{"formula": "Sn2SSeTe2", "sg": "R3m", "xc": "rVV10", "cell volume (hexagonal axes) [Å³]": 522.5, "number of formula units Z": 3}